crystal, symmetry, system, theory, calculated minimum direct band gap [eV], observed
3R delafossite YCuO2, -, -, PBE0, 4.749, -
cubic ZnTe, -, "(110) plane strained biaxially by -1.5%, remaining dimensions unchanged", PBEsol+D3(BJ), 1.544, unstrained ZnTe (F-43m): band gap = 2.26 eV (bulk)
wurtzite ZnO, -, -, DFT (PBEsol), 0.681, band gap = 3.37 eV (wurtzite)
NaLi2F3, P2/m, +1% biaxial strain in the (010) plane, HSE06@PBE, 9.714, -